First-principles data

When Ba3CaMo2O9 (space group C2) is calculated with r2SCAN+U, the calcium electric field gradient (Vzz) is -1.05 ×10²¹ V/m², the EFG asymmetry parameter η at the Ca site is 0.96, the Ca quadrupolar coupling constant CQ (absolute value) is 1.04 MHz, the max. NQR freq. (Ca) is 0.200 MHz, the molybdenum electric field gradient (Vzz) is 4.99 ×10²¹ V/m² and the EFG asymmetry parameter η at the Mo site is 0.89.
When GaIn3O16P4 (space group #5) is calculated with LDA+U, the theoretical minimum direct energy gap is 2.498 eV.
We ran r2SCAN+rVV10 on HfPtS8TiZr (space group #10) (remark: doubtful) and found that its hole conductivity effective mass (directional harmonic mean) is 0.395 m_0.
When cubic calcium(111) on trigonal Sb2Te(0001), lattice match 2 is calculated with r2SCAN+rVV10, the ideal work of separation (W_sep) is 1.19 J m-2, the minimum interfacial distance is 3.03 Å and the contact potential difference is -1.11 eV.